Computed values

Y3NiPt2Pb3 in P-62m by r2SCAN => colour CIELAB (L*) 77, colour CIELAB (a*) 1, colour CIELAB (b*) 0.00, colour CIELAB (C*) 1
TeAsCl in P6₃mc, no. 186, +1.2% [11̄00] uniaxial strain by rVV10 => lowest optical phonon at the zone centre (negative if imaginary) 27.01 cm⁻¹
GaRhS3 in Pnma, at 600 K by r2SCAN => frequency below which heat is carried in 100 nm grains (50%) 83 cm-1, frequency below which heat is carried in 100 nm grains (90%) 145 cm-1
Sr₃Ni₄Cu₂P₆ in Immm, no. 71 by r2SCAN => field gradient Vzz (Ni) 0.83 ×10²¹ V/m², field gradient's asymmetry (Ni) 0.57, quadrupole coupling size (Ni) 3.25 MHz, highest NQR line (Ni) 1.71 MHz, field gradient Vzz (Cu) 2.19 ×10²¹ V/m², field gradient's asymmetry (Cu) 0.80
CsAu₃Se₂ in P3̄m1, no. 164 by r2SCAN+rVV10 => vibrational free energy (50 K) 15 meV/atom, vibrational free energy (100 K) 4 meV/atom, vibrational free energy (200 K) -33 meV/atom, vibrational free energy (298 K) -82 meV/atom, vibrational free energy (600 K) -275 meV/atom, vibrational free energy (1000 K) -591 meV/atom
HfRh₄Zn₂Al in P4/mmm, no. 123 by r2SCAN => nearest neighbours (Rh–Al) 2.60 Å, nearest neighbours (Rh–Zn) 2.60 Å, nearest neighbours (Hf–Rh) 2.68 Å
AlGaS₂ in Cm, no. 8 by HSE06+D3 => calculated band gap 2.5 eV
NiCu₅ in Cm, no. 8 by r2SCAN => field gradient Vzz (Ni) 0.58 ×10²¹ V/m², field gradient's asymmetry (Ni) 0.19, quadrupole coupling size (Ni) 2.29 MHz, highest NQR line (Ni) 1.15 MHz
Sc₄Rh₂PtSn in R3̄m, no. 166 by r2SCAN => states at the Fermi level 0.40 per eV per atom
amorphous SiB₃.₆C₀.₄ (mass density 2.234 g cm⁻³) by r2SCAN+rVV10 (remark: a learned potential made the glass) => harmonic heat capacity (500 K) 1.38 J/(g K), harmonic heat capacity (600 K) 1.47 J/(g K)
InMoS2 in R-3m by r2SCAN+rVV10 => bulk modulus 51 GPa
CsNaTe in P4/nmm, Sb on Te's site by r2SCAN+rVV10 with HSE06 band edges => emission width at 300 K (hole capture at charge -1) 0.35 eV
Cu2O in Cmcm, (110) surface, 13.1 Å film by r2SCAN => surface ionization energy 5.5 eV; vs lab value: Cu2O (Pn-3m): surface ionisation energy 5.15 eV (photoemission threshold)
amorphous La55Al40Ta5 oxide by r2SCAN+rVV10 (remark: a learned potential made the glass; this method failed its lab check; its conductivities tend to be low) => Allen-Feldman thermal conductivity (600 K) 0.871 W/(m K)
Co₃(PO₄)₄ in P2₁/c, no. 14 by r2SCAN+U => other spins edge below the valence band top 0.01 eV, other spins edge above the conduction band bottom 0.75 eV
chalcopyrite CuGaTe₂, manganese substitutional on gallium (MnGa), 1/10 substitution by r2SCAN (remark: doubtful: the moment doesn't fit the electron count, so bands are partly filled on this k-mesh) => net spin moment of the cell 4.751 μB, largest spin moment on one atom 4.401 μB
Rb4Pt in Cmcm by r2SCAN+rVV10 => density 2.74 g/cm³, cohesive energy 1.89 eV/atom, states at Fermi level 0.65 per eV per atom
CsRb3Pd2H8 in P-4, at 1 GPa by PBEsol (remark: doubtful) => hole mass (harmonic mean over directions) 8.493 m_e
ScGaAlN3 in Imm2, -1% biaxial strain in the (001) plane by r2SCAN => volume 10 Å³ per atom
Ag₄Al₅ in P1̄, no. 2 by r2SCAN => reflectance (450 nm) 75 %, reflectance (550 nm) 79 %, reflectance (633 nm) 81 %, reflectance (650 nm) 81 %
Hf₄NbC₄(1 1 0) surface in I4/m, no. 87, terminated by half a layer of Nb, with HfC beneath by r2SCAN => surface energy 2.7 J/m²
YScIn₂N₄ in R3m, no. 160 by r2SCAN => hole mass (harmonic mean over directions) 0.435 m_e
La₂Rh₃Ga in R3̄m, no. 166 by r2SCAN => permittivity at 633 nm (ε1) 2.3, permittivity at 633 nm (ε2) 27
CaMg₈Ir₄ in I4/mmm, no. 139 by r2SCAN => reflectance (450 nm) 43 %, reflectance (550 nm) 49 %, reflectance (633 nm) 49 %, reflectance (650 nm) 50 %
Ba₂Rh₃IrSn₄ in P4̄m2, no. 115 by r2SCAN => field gradient Vzz (Ba) -1.42 ×10²¹ V/m², field gradient's asymmetry (Ba) 0.71, quadrupole coupling size (Ba) 8.12 MHz, highest NQR line (Ba) 4.39 MHz
La₆YMg₂ in Fmmm, no. 69 by r2SCAN => states at the Fermi level 1.26 per eV per atom
Ti₄AuGeN₂ in P6̄m2, no. 187 by r2SCAN => absorption of a small sphere in water (400 to 700 nm) 16 μm²/μm³, absorption of a small sphere in water (700 to 1350 nm) 4.7 μm²/μm³
CsKRb₂Mg₄Sb₄ in I4mm, no. 107 by PBEsol => formation energy -0.6 eV per atom
OsOBr2 in Immm by r2SCAN+rVV10 => energy above hull 0.0 meV/atom, cohesive energy 4.20 eV/atom, density 7.32 g/cm³
Sr2V0.5Mn0.5O4 in I4/mmm, random alloy by r2SCAN+U => mixing energy -7.1 meV/atom, interaction parameter -0.198 eV per shared site, net spin moment 0.00 μB/atom, density 5.25 g/cm³, volume above Vegard's law 0.9 %
HfNi₄Ga₃ in P4/mmm, no. 123 by r2SCAN => electrons per atom (filled shells, Hf 5d) 3.2, band centre from the Fermi level (filled shells, Hf 5d) -3.26 eV, electrons per atom (filled shells, Ni 3d) 8.9, band centre from the Fermi level (filled shells, Ni 3d) -2.26 eV, electrons per atom (filled shells, Ga 4s) 1.1, band centre from the Fermi level (filled shells, Ga 4s) -7.61 eV
ScRu4Sn6 in I-42m by r2SCAN => interband ε2 (0.5 eV) 23, interband ε2 (0.75 eV) 13, interband ε2 (1 eV) 21, interband ε2 (1.25 eV) 22, interband ε2 (1.5 eV) 20, interband ε2 (2 eV) 15